crystal	space group	functional	result
Ta5B6	Cmmm, #65	DFT-r2SCAN	shear modulus 228 GPa; Young's modulus 548 GPa; Poisson ratio 0.20; density 13.8 g/cm³; hydrostatic bulk modulus 306 GPa; universal anisotropy index 0.12
Ba2Pt2Au	Immm, #71	DFT-r2SCAN	shear modulus 23.5 GPa; Young's modulus 63.3 GPa; Poisson ratio 0.35; density 10.9 g/cm³; hydrostatic bulk modulus 69.0 GPa; universal anisotropy index 0.67
Hf3TiC4	R-3m, #166	DFT-r2SCAN	shear modulus 190 GPa; Young's modulus 454 GPa
Ga2AlTe3	C2/m, #12	r2SCAN+rVV10	shear modulus 13.6 GPa; Young's modulus 34.0 GPa; Poisson ratio 0.25; density 4.92 g/cm³; hydrostatic bulk modulus 18.9 GPa; universal anisotropy index 2.8
C7H10FN3O3S	P-1, #2	r2SCAN+rVV10	shear modulus 5.3 GPa; Young's modulus 14.2 GPa; Poisson ratio 0.34; density 1.63 g/cm³; hydrostatic bulk modulus 12.5 GPa; universal anisotropy index 2.3
AgZn	I41/amd	DFT-r2SCAN	shear modulus 23.6 GPa; Young's modulus 66.0 GPa; Poisson ratio 0.40; density 9.22 g/cm³; hydrostatic bulk modulus 105 GPa; universal anisotropy index 18
Hf4RuZn3	P4/mmm, #123	DFT-r2SCAN	shear modulus 65.0 GPa; Young's modulus 169 GPa; Poisson ratio 0.30; density 12 g/cm³; hydrostatic bulk modulus 142 GPa; universal anisotropy index 0.70
Ti2Sb3Se2S2	P-1, #2	r2SCAN+D4	shear modulus 14 GPa; Young's modulus 36 GPa
La2Pd4GeAs3	P-4m2, #115	DFT-r2SCAN	shear modulus 36.4 GPa; Young's modulus 99.0 GPa; Poisson ratio 0.36; density 8.48 g/cm³; hydrostatic bulk modulus 117 GPa; universal anisotropy index 0.11
Tb4Sb3	I-43d	r2SCAN+rVV10	shear modulus 35.7 GPa; Young's modulus 92.2 GPa; Poisson ratio 0.29; density 8.65 g/cm³; hydrostatic bulk modulus 74.3 GPa; universal anisotropy index 0.26
HfCuGeAs	P4/nmm, #129	DFT-r2SCAN	shear modulus 75 GPa; Young's modulus 188 GPa
Y6MnS8	Fm-3m, #225	DFT-r2SCAN	shear modulus 51.8 GPa; Young's modulus 130 GPa; Poisson ratio 0.25; density 4.24 g/cm³; hydrostatic bulk modulus 87.2 GPa; universal anisotropy index 1.2
Mg2Ru5B4	Pbam, #55	DFT-r2SCAN	shear modulus 129 GPa; Young's modulus 329 GPa; Poisson ratio 0.28; density 8.06 g/cm³; hydrostatic bulk modulus 245 GPa; universal anisotropy index 0.27
Ru2Rh3Pt2	C2/m, #12	DFT-r2SCAN	shear modulus 165 GPa; Young's modulus 418 GPa; Poisson ratio 0.26; density 15.2 g/cm³; hydrostatic bulk modulus 296 GPa; universal anisotropy index 0.25
Sr2MnAlO6	Fm-3m, #225	r2SCAN+U	shear modulus 111 GPa; Young's modulus 277 GPa; Poisson ratio 0.24; density 5.34 g/cm³; hydrostatic bulk modulus 180 GPa; universal anisotropy index 0.05
LaRhC2	P41	DFT-r2SCAN	shear modulus 57.4 GPa; Young's modulus 153 GPa; Poisson ratio 0.33; density 7.27 g/cm³; hydrostatic bulk modulus 148 GPa; universal anisotropy index 0.85